Calculations on tetragonal Ir8Si (I4/mmm) with PBEsol+SOC yield a DOS within ~0.2 eV of E_F of 1.048 states/eV per atom.
Calculations on orthorhombic GaCo3 (Immm) with PBEsol+SOC yield a DOS within ~0.2 eV of E_F of 1.093 states/eV per atom, a maximum local spin moment of 1.528 μ_B and a largest absolute orbital contribution to an atom's magnetic moment of 0.069 μ_B.
With HISS, we obtain for the (100) surface of monoclinic Co4FeGe (C2/m) (14.9 Å thick film) (remark: doubtful: the cells may be in different spin or electronic states, so their differences needn't come from the stated change) a DOS within ~0.2 eV of E_F of 0.146 states/eV per atom, a spin polarization near the Fermi level of 46.98 % and a maximum local spin moment of 3.203 μ_B.
With DFT-r2SCAN, we obtain for a sheet of Ti2ZrMoSe8 (C2/m) (2 layers) a DOS within ~0.2 eV of E_F of 0.272 states/eV per atom, a spin polarization near the Fermi level of 72.91 % and a maximum local spin moment of 1.601 μ_B.
Calculations on orthorhombic IrRu5CrTi (Amm2) (pressurized to 16 GPa) with DFT-HSE06 yield a DOS within ~0.2 eV of E_F of 0.656 states/eV per atom.
Calculations on monoclinic Zr3HfSi2Ge2 (Pm) with DFT-PBEsol yield a DOS within ~0.2 eV of E_F of 0.253 states/eV per atom.
With DFT (LDA), we obtain for Sr2IrO4 (I4/mmm) a DOS within ~0.2 eV of E_F of 0.530 states/eV per atom.
With DFT (LDA), we obtain for orthorhombic CuW (Pmmn) a DOS within ~0.2 eV of E_F of 0.453 states/eV per atom and a mean Fermi velocity ⟨v_F⟩ of 5.084 10⁵ m/s.
Calculations on tetragonal Al2Fe3Ti (P4/mmm) (-3.6% biaxial (001) strain at constant perpendicular cell length) with DFT-PBEsol yield a DOS within ~0.2 eV of E_F of 0.935 states/eV per atom, a spin polarization near the Fermi level of -44.02 %, a maximum local spin moment of 0.825 μ_B, an E_MAE (easy axis > 0) of 0.007 meV per atom, a magnetocrystalline anisotropy energy density (positive for an easy axis) of 0.100 MJ/m³ and an orbital magnetic moment μ_L of the most magnetic species of 0.024 μ_B.
Calculations on C49 ZrSi2 (ε_[100] = -1.5%, uniaxial) with DFT-HSE06 yield a DOS within ~0.2 eV of E_F of 0.204 states/eV per atom, a strain energy E_s of 2.606 meV per atom and a uniaxial stress (+ tensile, − compressive) of -3.459 GPa.
With DFT-r2SCAN, we obtain for tetragonal MnAg2Sr2O2Se2 (I4/mmm) a DOS within ~0.2 eV of E_F of 0.130 states/eV per atom, a spin polarization near the Fermi level of -24.10 %, a G_Hill of 36.09 GPa, a polycrystalline Young's modulus (Hill) of 92.44 GPa, an elastic constant C11 of 128.5 GPa and an elastic constant C12 of 60.05 GPa.
Calculations on rhombohedral ZnBe2Mg2Te5 (R3m) with DFT-r2SCAN yield a DOS within ~0.2 eV of E_F of 0.210 states/eV per atom.
Calculations on the (110) surface of cubic LuPo (Fm-3m) (6.5 Å thick film) with r2SCAN+SOC (remark: doubtful) yield a DOS within ~0.2 eV of E_F of 0.829 states/eV per atom.
Calculations on tetragonal Cu3AuNi2 (P4/mmm) with OFR2 yield a DOS within ~0.2 eV of E_F of 0.694 states/eV per atom.
Calculations on cubic InZnLaCa (F-43m) with DFT (LDA) yield a DOS within ~0.2 eV of E_F of 0.559 states/eV per atom and a mean Fermi velocity ⟨v_F⟩ of 4.220 10⁵ m/s.
Calculations on hexagonal InTi4N2S (P-6m2) with HSEsol yield a DOS within ~0.2 eV of E_F of 0.375 states/eV per atom, a G_Hill of 119.9 GPa, a polycrystalline Young's modulus (Hill) of 293.9 GPa, an elastic constant C11 of 319.8 GPa, an elastic constant C12 of 75.35 GPa and an elastic constant C13 of 121.3 GPa.
With DFT-PBEsol, we obtain for monoclinic B4N2AsP (Pm) a DOS within ~0.2 eV of E_F of 0.036 states/eV per atom.
Calculations on trigonal W3Zr2TaC3 (P3m1) with AM05 yield a DOS within ~0.2 eV of E_F of 0.423 states/eV per atom.
Calculations on tetragonal Ga2Co (P4/mmm) ((110) biaxial strain, ε = +1%) with rev-vdW-DF2 yield a DOS within ~0.2 eV of E_F of 0.565 states/eV per atom, a mean Fermi velocity ⟨v_F⟩ of 5.143 10⁵ m/s, a strain energy E_s of 1.846 meV per atom and a direction-averaged in-plane stress σ_ip (positive for tension) of 2.148 GPa.
With HLE17, we obtain for hexagonal ordered Ti2Ga0.5In0.5 (P-6m2) a DOS within ~0.2 eV of E_F of 1.242 states/eV per atom.
With DFT (LDA), we obtain for hexagonal NiVGe (P-6m2) (shear strain of +4.5% between the [0001] and [1-100] directions) a DOS within ~0.2 eV of E_F of 1.049 states/eV per atom and a mean Fermi velocity ⟨v_F⟩ of 1.839 10⁵ m/s.
With r2SCAN-L, we obtain for tetragonal ordered Mg1.5Hg0.5Ag (P4/mmm) a DOS within ~0.2 eV of E_F of 0.305 states/eV per atom.
With r2SCAN+rVV10, we obtain for tetragonal Cu8Ni (I4/mmm) a DOS within ~0.2 eV of E_F of 0.325 states/eV per atom.
Calculations on 2H-VSe2 (P63/mmc) with DFT-PBEsol yield a DOS within ~0.2 eV of E_F of 0.432 states/eV per atom, a spin polarization near the Fermi level of -31.35 % and a maximum local spin moment of 0.794 μ_B.